DFT results

MACE-MPA-0 (machine-learned potential) gives Ca2Au2PBi in P3m1 (at 4 GPa) a lowest Γ-point phonon frequency excluding acoustic modes (imaginary reported as negative) of 50.76 cm⁻¹.
SevenNet-l3i5 (machine-learned potential) gives AuPdSn4 in I-4m2 a lowest Γ-point phonon frequency excluding acoustic modes (imaginary reported as negative) of -29.36 cm⁻¹.
HSE06 predicts that Zn2C in P-3m1 has a lowest Γ-point phonon frequency excluding acoustic modes (imaginary reported as negative) of 168.3 cm⁻¹.
PBEsol predicts that ZrAl2Si in Cmcm has a lowest Γ-point phonon frequency excluding acoustic modes (imaginary reported as negative) of 130.2 cm⁻¹, an electron-phonon coupling strength λ of 0.329 and an electron mean free path (EMFP) at 300 K of 8.606 nm.
PBEsol predicts that Ti2VAu in P42/mmc has a lowest Γ-point phonon frequency excluding acoustic modes (imaginary reported as negative) of 100.1 cm⁻¹.
PBEsol gives Y6MoO12 in R-3 (+3% shear strain between [11-20] and [1-100]) a lowest Γ-point phonon frequency excluding acoustic modes (imaginary reported as negative) of 104.9 cm⁻¹, a direction-averaged optical dielectric constant of 4.918 and a zero-frequency electronic refractive index (directional average) of 2.218.
optB88-vdW predicts that VNi3Se4 in P-43m has a lowest Γ-point phonon frequency excluding acoustic modes (imaginary reported as negative) of 66.10 cm⁻¹.
r2SCAN gives yttrium sulfide fluoride in Pnma a lowest Γ-point phonon frequency excluding acoustic modes (imaginary reported as negative) of 70.99 cm⁻¹, a lattice thermal conductivity at 300 K, averaged over x, y and z of 6.829 W m-1 K-1 and an isotropic average of the lattice thermal conductivity tensor at 300 K in the absence of isotopic disorder of 6.839 W m-1 K-1.